{"compound": "zinc tin phosphide (1 1 0) surface", "space_group": "P-4m2, tetragonal", "system": "terminated by a half-occupied layer of P, with ZnSn beneath", "method": "DFT-r2SCAN", "empty surface states below conduction bottom [eV]": 0.32, "tensile surface stress averaged over directions [N/m]": 1.0}
{"compound": "palladium selenite (1 0 0) surface", "space_group": "P21/m, monoclinic", "system": "Se-terminated, with 3 O beneath", "method": "r2SCAN+rVV10", "empty surface states below conduction bottom [eV]": 0.43, "tensile surface stress averaged over directions [N/m]": 0.4}
{"compound": "manganese antimony telluride (0 1 0) surface", "space_group": "C2/m, monoclinic", "system": "MnSb2Te4-terminated, with MnSb2Te4 beneath", "method": "r2SCAN+rVV10", "empty surface states below conduction bottom [eV]": 0.14, "tensile surface stress averaged over directions [N/m]": 0.4}
{"compound": "PtP2O6 (0 0 1) surface", "space_group": "Pmna, orthorhombic", "system": "terminated by a half-occupied layer of O, with 2 O and PtP2 beneath", "method": "DFT-r2SCAN", "empty surface states below conduction bottom [eV]": 2.03, "tensile surface stress averaged over directions [N/m]": 0.9}